DFT results

| Formula | Space group | System | Method | Result |
|---|---|---|---|---|
| CuZnCr4Se8 | F-43m | at 300 K | r2SCAN meta-GGA | frequency below which heat is carried (50%) 47 cm-1; frequency below which heat is carried (90%) 106 cm-1 |
| Ca4GaNbO8 | P21/c | - | HSE06 hybrid DFT | theoretical band gap 4.97 eV |
| spinel CdIn2O4 | - | -2.4% biaxial strain in the (111) plane | DD-RSH-CAM | theoretical smallest direct gap 3.849 eV |
| ordered CdS0.5Te0.5 | Pmn21 | at 1 GPa | PET-OMAD-S (machine-learned potential) | lowest optical phonon at the zone centre (negative if imaginary) 28.16 cm⁻¹ |